Computed values

According to r²SCAN, Li3O2 (space group P63/mmc, no. 194) (remark: the magnetic order is undecided) has a total spin moment per formula unit of 1.0 μB.